Calculated properties

DFT-HSE06 gives RaMgSbH (space group No. 156) a lattice constant a of 4.805 Å, a lattice constant c of 5.415 Å, a density of 5.723 g/cm³, a mean distance to the nearest neighbour of 2.363 Å and a mean distance from Sb to its 3 nearest neighbours of 2.824 Å.
DFT-r2SCAN predicts that a (001)-oriented surface of Y5Al2Sb (space group No. 140) (terminated by a half-occupied layer of Sb over 2 Y) has a work function of 3.47 eV.
r2SCAN+U gives BiCr2GeO8 (space group No. 65) a reflectance (450 nm) of 21 %, a reflectance (550 nm) of 19 %, a reflectance (633 nm) of 18 % and a reflectance (650 nm) of 18 %.
DFT-r2SCAN predicts that Eu5Rh2 (space group No. 15) has a states at the Fermi level per eV per atom of its element (Eu 5d) of 0.43, a states at the Fermi level per eV per atom of its element (Eu 4f) of 0.51 and a states at the Fermi level per eV per atom of its element (Rh 4d) of 0.30.
DFT-HSE06 gives Ba4YCuW2O12 (space group No. 123) a calculated band gap of 1.40 eV.
DFT-r2SCAN predicts that LaGaN (space group No. 63) has a bulk modulus of 101 GPa.
DFT-r2SCAN predicts that a random alloy of BeTe0.369Se0.631 (space group F-43m) has a volume of 19.1 Å³ per atom.
DFT-r2SCAN predicts that α-La2WO6 has a lowest optical phonon at the zone centre (negative if imaginary) of 42.36 cm⁻¹, a mean electronic relative permittivity of 4.312 and a long-wavelength refractive index (mean over directions) of 2.077.
r2SCAN+rVV10 gives Co2MnNb4Se12 (space group No. 12) a band centre from the Fermi level (filled shells, Se 4p) of -3.36 eV.
DFT-r2SCAN predicts that PdAg2Au6 (space group No. 12) has a permittivity at 633 nm (ε1) of -8.9 and a permittivity at 633 nm (ε2) of 11.
HSE06 + spin-orbit coupling predicts that electrons in Sr3Ga2P4 (space group No. 15) has a Seebeck coefficient at 300 K (doping 1e+18 per cm³) of -464 μV/K, a Seebeck coefficient at 300 K (doping 1e+19 per cm³) of -273 μV/K, a Seebeck coefficient at 300 K (doping 1e+20 per cm³) of -136 μV/K and a Seebeck coefficient at 300 K (doping 1e+21 per cm³) of -75 μV/K.
DFT-r2SCAN predicts that Hf2TiIrO8 (space group No. 12) has a volume of 11.6 Å³ per atom.
r2SCAN+SOC gives a (110)-oriented surface of Mg4AgIn5 (space group No. 123) (9.1 Å film) (remark: doubtful) a density of states within about 0.2 eV of the Fermi level of 0.477 states/eV per atom.
r2SCAN+rVV10 predicts that a sheet of CrSCl (two layers, turned 180°, Cl over Cr) (remark: doubtful) has an ionization energy of 7.01 eV.
DFT-HSE06 gives a Cd-site vacancy (V_Cd) in ordered Hg0.5Cd0.5Te (space group No. 115) (remark: further charges may be stable) a transition level above valence band (+2/0) of 0.10 eV, a transition level below conduction band (+2/0) of 0.62 eV, a transition level above valence band (0/-2) of 0.38 eV and a transition level below conduction band (0/-2) of 0.34 eV.
DFT-HSE06 gives KBiF6 (space group No. 206) a calculated band gap of 5.40 eV.